Calculated properties

Crystal & Space group & experiment & Theory & Result \\
\hline
Ga$_{2}$SiS$_{2}$ & R3m, No. 160 & - & r2SCAN+D4 & D$_{calc}$ 3.59 g/cc; energy above the convex hull of competing phases 19 meV per atom \\
Ca3Ni4B4N3 & I4/mmm & - & DFT-r2SCAN & D$_{calc}$ 4.69 g/cc; energy above the convex hull of competing phases 16 meV per atom; energy of cohesion 5.45 eV per atom; density of states at the Fermi level 0.33 per eV per atom \\
In$_{2}$Ga$_{3}$Al$_{3}$P$_{8}$ & P3m1, No. 156 & - & DFT-HSE06 & D$_{calc}$ 3.679 g/cc; mean nearest-neighbour (NN) spacing 2.388 Å; lattice constant a 3.929 Å; unit cell dimension c 25.91 Å; mean bond length between the P site and its 4 nearest neighbours 2.415 Å \\
RhTi$_{4}$Al$_{5}$ & P4/mmm, No. 123 & - & DFT-r2SCAN & D$_{calc}$ 4.573 g/cc; mean nearest-neighbour (NN) spacing 2.753 Å; lattice constant a 2.853 Å; unit cell dimension c 19.15 Å; mean bond length between the Rh site and its 12 nearest neighbours 2.651 Å \\
La$_{2}$FeS$_{4}$ & P2$_{1}$/c, No. 14 & La2FeS4 (monoclinic superstructure): density = 4.98 g/cm³ (X-ray density, X-ray diffraction) & r2SCAN+rVV10 & D$_{calc}$ 4.61 g/cc; energy of cohesion 5.57 eV per atom \\
CrPd$_{2}$Cu & P4/mmm, No. 123 & - & DFT-r2SCAN & D$_{calc}$ 9.74 g/cc; energy above the convex hull of competing phases -2 meV per atom; energy of cohesion 4.04 eV per atom; density of states at the Fermi level 0.60 per eV per atom \\
V$_{6}$WCr & Cmmm, No. 65 & - & DFT-r2SCAN & D$_{calc}$ 8.36 g/cc \\
CdOI2 & Pc & - & r2SCAN+rVV10 & D$_{calc}$ 5.61 g/cc; energy above the convex hull of competing phases 21 meV per atom; energy of cohesion 2.44 eV per atom \\
MgNb$_{2}$O$_{4}$ & P$\bar{3}$m1, No. 164 & - & r2SCAN+rVV10 & D$_{calc}$ 5.97 g/cc; energy of cohesion 6.39 eV per atom \\
Ag$_{2}$CdO$_{4}$ & I4$_{1}$/amd, No. 141 & - & DFT-r2SCAN & D$_{calc}$ 6.47 g/cc; energy above the convex hull of competing phases 117 meV per atom; energy of cohesion 2.95 eV per atom \\